When SnSc2Se5 (space group No. 2) is calculated with rVV10, the volume is 26.7 Å³/atom. When In2CuAg2Ni (space group No. 156) is calculated with SOGGA, the volume is 15.9 Å³/atom. We ran r²SCAN+U on Rb2VO(P2O7) (space group P212121) and found that its energy above the convex hull is 0.0 meV per atom and its D_calc is 3.27 g cm⁻³. We ran r²SCAN+U on sodium iron double tungstate (NaFeW2O8) (space group No. 13) and found that its compression modulus is 100 GPa. When the (0 0 1) surface plane of α-PbO2-type germanium dioxide (space group No. 60) (O-terminated, with Ge beneath) is calculated with r²SCAN, the Δz of surface O (positive away from the slab center) is 0.17 Å. We ran PBEsol on YZrGe (space group I4/mmm) and found that its compression modulus is 92 GPa. When F on O's site in Li8PbO6 (space group R-3) is calculated with r²SCAN with HSE06 band edges, the unpaired-spin count for q = +1 is 0.00, the unpaired-spin count for q = 0 is 1 and the unpaired-spin count for q = -1 is 0.00. When MnMoZr2Ge2 (space group No. 115) is calculated with r²SCAN, the net magnetization is 0.00 μB per atom. When dioptase (CuSiO3·H2O) is calculated with BEEF-vdW (remark: in its own antiferromagnetic order), the net magnetization is 0.00 μB per atom. We ran r²SCAN on Ga2RuCa2 (space group No. 71) and found that its elastic modulus c44 is 31.3 GPa, its elastic modulus c55 is 7.5 GPa and its elastic modulus c66 is 73.3 GPa. When Ru6MnV5 (space group No. 65) is calculated with r²SCAN+SOC, the magnetization due to electron spin is 0.50 T. We ran r²SCAN+rVV10 on BaCu2Se2 (space group Pnma) and found that its D_calc is 6.59 g cm⁻³, its E_hull (compound itself excluded from the hull) is -6 meV per atom and its atomisation energy per atom is 4.24 eV atom⁻¹. We ran r²SCAN+SOC on Al3NiCo2Zr3 (space group No. 189) and found that its local orbital moment on Co for spin quantisation along the a axis is 0.043 μB. When Zn11Ca (space group No. 141) is calculated with r²SCAN, the average volume of calcium atoms by Bader partitioning is 14.3 Å^3 and the average volume of zinc atoms by Bader partitioning is 15.6 Å^3. When HgCu2SiSTe3 (space group No. 8) is calculated with PBEsol, the theoretical energy separation between the highest filled and lowest empty states is 0.000 eV. We ran r²SCAN+U on NiGeO3 (space group R-3) and found that its first-order pressure coefficient of the electronic gap is 31.6 meV/GPa, its theoretical V(dE_g/dV) is -6.76 eV, its theoretical direct-gap volume deformation potential a_V is -6.72 eV, its logarithmic derivative of the magnetic moment with respect to volume is 0.00 and its incompressibility K is 214 GPa. When Ag5Pd4 (space group No. 12) (under biaxial strain of -1.5% in the (001) plane) is calculated with PET-MAD-S 1.6 (machine-learned potential), the volume is 16.0 Å³/atom. When Zn3AgPt2 (space group No. 123) is calculated with r²SCAN, the unscreened Drude plasma energy is 6.98 eV, the unscreened plasma energy (minimum over polarisation directions) is 6.34 eV, the quasi-static Q_LSPR (−ε_1/ε_2) at 633 nm is 0.83, the solar absorptance of an opaque sample is 31 %, the visible transmittance T_vis at a film thickness of 10 nm is 37 % and the width of the photon-energy range with hyperbolic dispersion is 0.00 eV. We ran r²SCAN on Cs2In2Te6O16 (space group No. 2) and found that its elastic modulus c45 is 5.3 GPa, its elastic modulus c46 is -0.4 GPa and its elastic modulus c56 is 0.3 GPa. When MoTi4Sr5O15 (space group No. 65) is calculated with r²SCAN+U, the shear modulus G is 113 GPa, the modulus of elasticity is 282 GPa, the negative ratio of transverse to axial strain is 0.25, the D_calc is 5.28 g cm⁻³, the incompressibility K is 185 GPa and the A_U is 0.01. We ran r²SCAN on Mn migration by the interstitial mechanism in InP (space group F-43m) (zinc-blende, charge +2, unpaired electrons: 5) and found that its 3D migration barrier is 1.00 eV. We ran r²SCAN+U on Fe2La2O7 (space group No. 227) and found that its O 2p PDOS per atom integrated over occupied states is 4.8 and its oxygen 2p band centre (filled states only, Fermi level at zero) is -2.44 eV. We ran r²SCAN on Ce2YNi2Si2 (space group R-3m) and found that its μ_Ce is 0.49 μB and its μ_Ni is -0.07 μB. We ran r²SCAN on ZnPd2Y8 (space group No. 12) and found that its T_CW is 26 K.